Computed values

CdSc2CSn (space group P4/mmm)
functional: r2SCAN
unit cell volume (Z = 1): 94.11 Å³

cubic perovskite calcium hafnate (space group Pm-3m)
functional: PBE
unit cell volume: 69.99 Å³
number of formula units Z: 1
volume per atom: 14.00 Å³

HgSnSbP (space group Cc)
functional: r²SCAN+rVV10
unit cell volume (Z = 4): 469.1 Å³

Al2AsSb (space group R-3m)
functional: r2SCAN
unit cell volume (hexagonal axes, 12 atoms): 249.4 Å³
volume per atom: 20.78 Å³

Zn2SnSe4 (space group P-42m)
functional: r2SCAN
unit cell volume (Z = 1): 179.0 Å³

silicon nitride (space group Pnma)
functional: r2SCAN
unit cell volume: 237.4 Å³
number of formula units Z: 4
volume per atom: 8.480 Å³

Fe2Ni5 (space group C2/m)
functional: PBEsol
unit cell volume (Z = 2): 148.4 Å³

Rb2PdTe2 (space group Immm)
functional: PBE
unit cell volume: 365.7 Å³
number of formula units Z: 2

Cs2Ag2La2BrCl9 (space group C2)
functional: r²SCAN+rVV10
unit cell volume: 903.4 Å³
number of formula units Z: 2

CoNiGeSi (space group Pm)
functional: MACE-MPA-0 (machine-learned potential)
unit cell volume (Z = 2): 100.6 Å³

tungsten mononitride (space group P6_3mc)
functional: MACE-MPA-0 (machine-learned potential)
unit cell volume (Z = 2): 48.11 Å³
volume per atom: 12.03 Å³

Ir5Si (space group Cmmm)
functional: HSE06
unit cell volume (12 atoms): 164.8 Å³

InGaP2 (space group Cm)
functional: MACE-MPA-0 (machine-learned potential)
unit cell volume (16 atoms): 380.3 Å³

MgZr4N5 (space group I4/m)
functional: MACE-MPA-0 (machine-learned potential)
unit cell volume (20 atoms): 237.8 Å³
volume per atom: 11.89 Å³

Ca3Ga2As4 (space group C2/c)
functional: r²SCAN+rVV10
unit cell volume (Z = 4): 861.8 Å³

Ca2MgSi3 (space group R-3m)
functional: PET-MAD-S 1.6 (machine-learned potential)
unit cell volume (hexagonal axes, Z = 3): 357.8 Å³

Ba3Mg6Cu2AgIn3 (space group Fmm2)
functional: PBEsol
unit cell volume (Z = 4): 1580 Å³
volume per atom: 26.34 Å³

In2GaN3 (space group Cmc2_1)
functional: PBE
unit cell volume: 347.6 Å³
number of atoms in the cell: 24
volume per atom: 14.48 Å³

Sr5PbTe6 (space group P-31m)
functional: MS2
unit cell volume (Z = 1): 449.2 Å³

Fe2AlGe (space group I4/mmm)
functional: r2SCAN
unit cell volume (8 atoms): 100.2 Å³
volume per atom: 12.53 Å³

Rb2Pb2S3 (space group C2/m)
functional: r²SCAN+SOC
unit cell volume: 467.5 Å³
number of formula units Z: 2

B2 GdCu
functional: PBEsol
unit cell volume (2 atoms): 40.90 Å³

V6Mo3ZnSn2 (space group Immm)
functional: MACE-MPA-0 (machine-learned potential)
unit cell volume: 359.5 Å³
number of formula units Z: 2
volume per atom: 14.98 Å³

(SeOF3)(PF6) (space group Pnma)
functional: r²SCAN+rVV10
unit cell volume (48 atoms): 599.0 Å³

AgInO(AsO4) (space group P-1)
functional: r²SCAN+rVV10
unit cell volume (32 atoms): 422.4 Å³

D024 TiPd3 (space group P6_3/mmc)
functional: revTPSS
unit cell volume: 232.2 Å³
number of formula units Z: 4

CdZn2O3 (space group P3m1)
functional: PBEsol
unit cell volume (12 atoms): 157.2 Å³
volume per atom: 13.10 Å³

SrCaRuH6 (space group F-43m)
functional: MACE-MPA-0 (machine-learned potential)
unit cell volume (Z = 4): 416.8 Å³

Na2ZrBr6 (space group Fm-3m)
functional: rev-vdW-DF2
unit cell volume (Z = 4): 1134 Å³
volume per atom: 31.49 Å³

GaScO3 (space group I4/mcm)
functional: PBE
unit cell volume (Z = 4): 245.3 Å³

Sr2ZrFeO6 (space group Fm-3m)
functional: r2SCAN
remark: doubtful
unit cell volume (40 atoms): 489.7 Å³

IrNi3 (space group R-3m)
functional: SevenNet-0 (machine-learned potential)
unit cell volume (hexagonal axes): 145.4 Å³
number of formula units Z: 3